Calculated properties

Compound & Symmetry & Functional & Result \\
\hline
Cs₃SbS₃ & P2₁3, cubic & r²SCAN+rVV10 & unit-cell volume 1066 Å³; number of atoms in the cell 28; volume per atom 38.06 Å³ \\
silicon carbide (SiC) & Pbam, orthorhombic & r²SCAN & unit-cell volume (32 atoms) 333.8 Å³ \\